Calculated properties

Mg₃Hg₄Te₃ [P4̄3n, No. 218]
functional: r²SCAN+rVV10
volumetric mass density: 7.32 g/cm³
formation energy with respect to competing phases: 215 meV atom⁻¹
crystal binding energy relative to isolated atoms: 2.00 eV atom⁻¹